Crystal & Space group & System & Theory & Remark & Result \\
\hline
LaY8 & Fmm2 & - & DFT-r2SCAN & - & La 5d orbital occupancy per atom 2.6; normalized first moment of the occupied La 5d projected density of states about E$_{F}$ -1.00 eV; La 4f orbital occupancy per atom 0.1; normalized first moment of the occupied La 4f projected density of states about E$_{F}$ -0.59 eV; Y 4d orbital occupancy per atom 2.0; normalized first moment of the occupied Y 4d projected density of states about E$_{F}$ -0.92 eV \\
tetragonal Sc$_{2}$CoRh & No. 123 & - & DFT-r2SCAN & - & real dielectric function ε$_{1}$(633 nm) 2.2; absorptive part ε$_{2}$ of the complex permittivity for 633 nm light 12 \\
monoclinic Li$_{2}$SrNpF$_{8}$ & No. 5 & - & r²SCAN shifted to the HSE06 gap & - & long-wavelength refractive index 1.50; electronic contribution to the dielectric constant 2.25; index of refraction at 589 nm 1.51; long-wavelength birefringence 0.026; birefringence at 589 nm 0.027; ν$_{d}$ 77 \\
trigonal BaRuPtO$_{6}$ & No. 162 & - & SevenNet-l3i5 (machine-learned potential) & - & B$_{0}$ 81 GPa \\
fergusonite ErNbO4 & - & free holes & DFT-HSE06 & - & thermopower S with 1e+18 carriers/cm³ at 300 K 617 μV/K; thermopower S with 1e+19 carriers/cm³ at 300 K 419 μV/K; thermopower S with 1e+20 carriers/cm³ at 300 K 230 μV/K; thermopower S with 1e+21 carriers/cm³ at 300 K 96 μV/K \\
rhombohedral CrSiS$_{3}$ & No. 148 & - & DFT-HSE06 & - & calculated direct band gap 2.53 eV \\
hexagonal Zr$_{2}$PdPtGa$_{2}$ & No. 187 & - & DFT-r2SCAN & - & Zr-site V$_{zz}$ -3.40 ×10²¹ V/m²; Zr quadrupolar asymmetry parameter η$_{Q}$ 0.02; absolute value of eQV_zz/h at the zirconium nucleus 14.5 MHz; max. NQR freq. (Zr) 4.34 MHz; Pd-site V$_{zz}$ 10.7 ×10²¹ V/m²; Pd quadrupolar asymmetry parameter η$_{Q}$ 0.01 \\
orthorhombic YBO$_{3}$ & No. 63 & - & DFT-r2SCAN & - & effective mass of holes in the c direction 1.4 m0; hole effective mass along b 4.3 m0; hole effective mass along a 12 m0 \\
CuCd2InS4 & I-42m & - & DFT-HSE06 & - & calculated energy gap 1.51 eV \\
triclinic Ag$_{3}$Zn$_{2}$Al$_{3}$ & No. 2 & - & DFT-r2SCAN & - & C$_{24}$ -2.0 GPa; C$_{25}$ 2.2 GPa; C$_{26}$ 2.2 GPa; C$_{34}$ -0.5 GPa; C$_{35}$ 0.8 GPa; C$_{36}$ -3.2 GPa \\
orthorhombic MgVO$_{3}$ & No. 63 & - & r²SCAN+U & - & average linear coefficient of thermal expansion (CTE) at 100 K -1.9 ppm/K; average linear coefficient of thermal expansion (CTE) at 200 K 0.1 ppm/K; average linear coefficient of thermal expansion (CTE) at 300 K 1.7 ppm/K; average linear coefficient of thermal expansion (CTE) at 400 K 2.6 ppm/K; average linear coefficient of thermal expansion (CTE) at 500 K 3.2 ppm/K; average linear coefficient of thermal expansion (CTE) at 700 K 3.7 ppm/K \\
rhombohedral KAsTe & No. 166 & - & DFT-r2SCAN & - & ρ$_{calc}$ 3.55 g cm⁻³; energy relative to competing phases -3 meV/atom; atomization energy per atom 2.70 eV/atom \\
monoclinic In$_{2}$GaN$_{3}$ & No. 6 & - & GFN1-xTB (tight binding) & - & Hill-averaged shear modulus G$_{H}$ 36.60 GPa; Hill-averaged Young's modulus 95.84 GPa; VRH Poisson's ratio 0.309; H$_{V}$ (empirical estimate) 5.527 GPa; polycrystalline longitudinal elastic wave velocity v$_{l}$ 4.684 km/s; isotropic aggregate V$_{S}$ 2.461 km/s \\
orthorhombic AgInGa$_{6}$ & No. 25 & - & DFT-r2SCAN & - & Ag 4d orbital occupancy per atom 9.7; normalized first moment of the occupied Ag 4d projected density of states about E$_{F}$ -5.14 eV; In 5s orbital occupancy per atom 1.1; normalized first moment of the occupied In 5s projected density of states about E$_{F}$ -5.04 eV; In 5p orbital occupancy per atom 1.7; normalized first moment of the occupied In 5p projected density of states about E$_{F}$ -4.38 eV \\
hexagonal LaPdSn & No. 189 & - & DFT-r2SCAN & - & ε$_{2}$^inter(0.5 eV) 16; ε$_{2}$^inter(0.75 eV) 32; ε$_{2}$^inter(1 eV) 36; ε$_{2}$^inter(1.25 eV) 25; ε$_{2}$^inter(1.5 eV) 31; ε$_{2}$^inter(2 eV) 21 \\
C49 ZrSi$_{2}$ (010) grown on HfO$_{2}$ (010) [Pbca] & - & - & r²SCAN+rVV10 & - & minimum distance across the interface d$_{min}$ 2.09 Å; interfacial dipole 0.40 eV \\
K2CrO3(SO4) & P21/c & - & DFT-r2SCAN & - & electron band mass 25.00 m0 \\
orthorhombic CsTmZnTe$_{3}$ & No. 63 & antisite Cs on the Tm sublattice (Cs$_\text{Tm}$), at the chemical potential limit most favorable to the defect & r²SCAN+rVV10 with HSE06 band edges & further charges may be stable & defect formation energy E^f for a mid-gap Fermi level 1.48 eV \\
CrH16C8O2Br2 & P-1 & - & r²SCAN+rVV10 & - & C$_{11}$ 25.9 GPa; C$_{12}$ 9.2 GPa; C$_{13}$ 5.7 GPa; C$_{22}$ 28.5 GPa; C$_{23}$ 17.8 GPa; C$_{33}$ 36.3 GPa \\
rhombohedral Na$_{2}$PbHf$_{3}$O$_{8}$ & No. 160 & - & DFT-r2SCAN & - & calculated energy gap 3.77 eV \\
NaLi3O4 & P-1 & P-1 order with 44% unlike pairs & DFT-PBEsol & doubtful: a label or description may not fit the structure that was computed & formation energy per atom -1.33 eV/atom \\
cubic perovskite PbTiO$_{3}$(211) & - & terminated by half a layer of O over PbTiO & DFT-r2SCAN & - & isotropic surface stress f (tensile positive) -0.8 N/m \\
monoclinic La$_{6}$SbAs$_{2}$P$_{3}$ & No. 12 & - & r²SCAN+rVV10 & - & maximum ρλ over the transport axes 505 ×10⁻¹⁶ Ω m² \\
hexagonal WMo$_{2}$S$_{6}$ & No. 187 & - & r²SCAN+rVV10 and r²SCAN & - & Frohlich coupling strength for holes 0.009; stabilisation energy of the hole polaron 0.41 meV; polaron-renormalized hole effective mass 0.87 m0; mean LO phonon frequency ω$_{LO}$ 48 meV \\
L12 TiRh$_{3}$(111) & - & - & DFT-r2SCAN & - & surface energy γ 2.34 J/m^2 \\
Ru2TiGe & Fm-3m & at 600 K & DFT-r2SCAN & - & percentage ratio of third-order to harmonic forces under classical thermal sampling 15; four-phonon percentage of the total scattering rate of heat-carrying phonons 18; tunnelling contribution as a percentage of thermal conductivity 1 \\
YAuAl & P-62m & - & DFT-r2SCAN & - & maximum ρλ over the transport axes 28.0 ×10⁻¹⁶ Ω m² \\
rhombohedral Te$_{2}$Se & No. 160 & n-type carriers & HSE06 + SOC & - & maximum PF/τ at 300 K 11 ×10¹⁰ W/(m K² s); maximum PF/τ at 600 K 29 ×10¹⁰ W/(m K² s); maximum PF/τ at 900 K 46 ×10¹⁰ W/(m K² s) \\
rhombohedral Na$_{3}$Cu$_{3}$As$_{2}$ & No. 166 & - & r²SCAN shifted to the HSE06 gap & - & calculated absorption onset energy minus bandgap 0.28 eV; η$_{max}$ of an ideal 0.5 μm thick solar cell (direct transitions only) 23.0 % \\
rhombohedral SrCa$_{2}$Sc$_{4}$O$_{9}$ & No. 155 & - & DFT-HSE06 & - & calculated smallest direct gap 5.652 eV \\
cubic SrCa$_{3}$Ni & No. 221 & - & DFT-r2SCAN & - & net magnetization 0.022 T; degree of spin polarisation at the Fermi energy -46 % \\
tetragonal ScCo$_{2}$B$_{2}$C & No. 139 & - & DFT-r2SCAN & - & absolute value of eQV_zz/h at the cobalt nucleus 31.6 MHz; max. NQR freq. (Co) 6.77 MHz; B-site V$_{zz}$ -1.25 ×10²¹ V/m²; B quadrupolar asymmetry parameter η$_{Q}$ 0.00; absolute value of eQV_zz/h at the boron nucleus 1.22 MHz; max. NQR freq. (B) 0.612 MHz \\